{"formula": "FeB2 (iron diboride)", "sg": "Pnma", "xc": "r²SCAN", "calculated density [g/cm^3]": 6.06, "formation energy with respect to competing phases [meV per atom]": 40, "E_coh [eV/atom]": 5.82}
{"formula": "ZnTlN3O6", "sg": "R3", "xc": "HSE06", "calculated density [g/cm^3]": 4.705, "⟨d_NN⟩ [angstrom]": 1.484, "lattice constant a [angstrom]": 7.526, "unit-cell edge length c [angstrom]": 8.802, "avg. NN distance at the Zn site (9 neighbors) [angstrom]": 2.467}
{"formula": "Na5Cd12In12", "sg": "P-6m2", "xc": "r²SCAN", "calculated density [g/cm^3]": 6.02, "formation energy with respect to competing phases [meV per atom]": 98, "E_coh [eV/atom]": 1.65, "D(E_F) [per eV per atom]": 0.36}
{"formula": "Co2Ti10N5I3", "sg": "P-4m2", "xc": "r²SCAN", "calculated density [g/cm^3]": 4.92, "formation energy with respect to competing phases [meV per atom]": 106, "E_coh [eV/atom]": 5.41, "D(E_F) [per eV per atom]": 0.39}
{"formula": "Y2RuSi", "sg": "P4/mmm", "xc": "r²SCAN", "calculated density [g/cm^3]": 6.153, "⟨d_NN⟩ [angstrom]": 2.981, "lattice constant a [angstrom]": 3.515, "unit-cell edge length c [angstrom]": 6.707, "avg. NN distance at the Si site (14 neighbors) [angstrom]": 3.216}
{"formula": "Sr7CaMnFe7O24", "sg": "R3m", "xc": "r²SCAN+U", "calculated density [g/cm^3]": 5.45}
{"formula": "BaFe2Nb2O9", "sg": "Fmm2", "xc": "r²SCAN+U", "calculated density [g/cm^3]": 4.80}
{"formula": "Zr0.59Hf0.31Nb0.1O2.05 glass", "xc": "r²SCAN+rVV10", "remark": "a learned potential made the glass", "mass density (ρ) [g/cm^3]": 6.690, "Young's modulus (Y) [GPa]": 140.658, "⟨CN_cation⟩": 6.492, "mean nearest-neighbour bond distance [angstrom]": 2.116, "ΔE_f [eV/atom]": -3.587}
{"formula": "P2S5 (diphosphorus pentasulfide)", "sg": "Fdd2", "xc": "r²SCAN+rVV10", "calculated density [g/cm^3]": 2.07, "formation energy with respect to competing phases [meV per atom]": 52, "E_coh [eV/atom]": 3.37, "measured": "P2S5 (triclinic, P-1): density = 2.03 g/cm³"}
{"formula": "Rb3NaBaW3O12", "sg": "Ia-3", "xc": "r²SCAN", "calculated density [g/cm^3]": 5.06, "E_coh [eV/atom]": 5.65}
{"formula": "argyrodite-type Ag7TaS6", "sg": "Pc", "xc": "r²SCAN", "calculated density [g/cm^3]": 6.26, "formation energy with respect to competing phases [meV per atom]": 8, "E_coh [eV/atom]": 3.64}
{"formula": "Sc3Ge", "sg": "Pnma", "xc": "r²SCAN", "calculated density [g/cm^3]": 3.87, "formation energy with respect to competing phases [meV per atom]": 56, "E_coh [eV/atom]": 4.55, "D(E_F) [per eV per atom]": 0.55}
{"formula": "La0.53Si0.26Al0.21O1.63 glass", "xc": "r²SCAN+rVV10", "remark": "a learned potential made the glass", "mass density (ρ) [g/cm^3]": 4.903, "Young's modulus (Y) [GPa]": 83.106, "⟨CN_cation⟩": 5.705, "mean nearest-neighbour bond distance [angstrom]": 2.238, "ΔE_f [eV/atom]": -3.487}
{"formula": "ScAlSn", "sg": "I4/mmm", "xc": "r²SCAN", "calculated density [g/cm^3]": 5.025, "⟨d_NN⟩ [angstrom]": 2.950, "lattice constant a [angstrom]": 4.201, "unit-cell edge length c [angstrom]": 14.28, "avg. NN distance at the Sn site (9 neighbors) [angstrom]": 2.971}
{"formula": "Ta5C4Sb2", "sg": "R-3m", "xc": "r²SCAN", "calculated density [g/cm^3]": 11.99, "formation energy with respect to competing phases [meV per atom]": 76, "E_coh [eV/atom]": 7.36, "D(E_F) [per eV per atom]": 0.21}
{"formula": "Sb0.47Te0.29S0.24 glass", "xc": "r²SCAN+rVV10", "remark": "a learned potential made the glass", "mass density (ρ) [g/cm^3]": 5.337, "Young's modulus (Y) [GPa]": 22.722, "average coordination number": 2.613, "mean nearest-neighbour bond distance [angstrom]": 2.744, "ΔE_f [eV/atom]": -0.061}
{"formula": "GeSiO4", "sg": "P3121", "xc": "r²SCAN", "calculated density [g/cm^3]": 3.50, "E_coh [eV/atom]": 5.70}
{"formula": "CrP2O7", "sg": "C2", "xc": "r²SCAN+U", "calculated density [g/cm^3]": 3.46}
{"formula": "ZrGeTe", "sg": "P4/nmm", "xc": "rev-vdW-DF2", "calculated density [g/cm^3]": 7.44, "formation energy with respect to competing phases [meV per atom]": -64, "D(E_F) [per eV per atom]": 0.21, "measured": "density = 7.66 g/cm³ (tetragonal, X-ray density)"}
{"formula": "TlNdTe4", "sg": "P4/nbm", "xc": "r²SCAN+rVV10", "calculated density [g/cm^3]": 6.96, "formation energy with respect to competing phases [meV per atom]": 14}
{"formula": "Ca2Ni3CuGaSi", "sg": "P3m1", "xc": "r²SCAN", "calculated density [g/cm^3]": 4.950, "⟨d_NN⟩ [angstrom]": 2.475, "lattice constant a [angstrom]": 4.046, "unit-cell edge length c [angstrom]": 9.882, "avg. NN distance at the Ga site (6 neighbors) [angstrom]": 2.364}
{"formula": "GaSI", "sg": "Pca21", "xc": "optB86b-vdW", "calculated density [g/cm^3]": 4.18, "formation energy with respect to competing phases [meV per atom]": -11, "measured": "GaSI (phase not stated): density = 3.74 g/cm³"}
{"formula": "HfCrSi2C4", "sg": "P3m1", "xc": "r²SCAN", "calculated density [g/cm^3]": 5.827, "⟨d_NN⟩ [angstrom]": 1.935, "lattice constant a [angstrom]": 3.214, "unit-cell edge length c [angstrom]": 10.66, "avg. NN distance at the Cr site (4 neighbors) [angstrom]": 1.950}
{"formula": "MgHg2ZnS4", "sg": "Pmn21", "xc": "r²SCAN", "calculated density [g/cm^3]": 5.49, "formation energy with respect to competing phases [meV per atom]": 33, "E_coh [eV/atom]": 2.74}